First-principles data

compound, space group, method, result
TiMoNiAu, P4mm, LAK, volume of the conventional unit cell (Z = 1) 62.20 Å³
ZrRh2Ag, P4/mmm, rev-vdW-DF2, volume of the conventional unit cell 64.78 Å³; number of formula units Z 1
Mg2HgZn3Te6, #156, DFT-PBEsol, volume of the conventional unit cell (12 atoms) 369.0 Å³
WRuCoIr, #47, PET-OMat-S (machine-learned potential), volume of the conventional unit cell (Z = 1) 54.57 Å³
MnI2·2H2O, #25, r²SCAN+rVV10, volume of the conventional unit cell 150.2 Å³; number of formula units Z 1
Cd2GeSiAs4, #121, DFT-r2SCAN, volume of the conventional unit cell 396.1 Å³; number of formula units Z 2
Hf8Co, #139, DFT-PBEsol, volume of the conventional unit cell 356.4 Å³; number of atoms in the cell 18
Ti2V2GeSi, #99, MACE-MPA-0 (machine-learned potential), volume of the conventional unit cell 88.11 Å³; number of formula units Z 1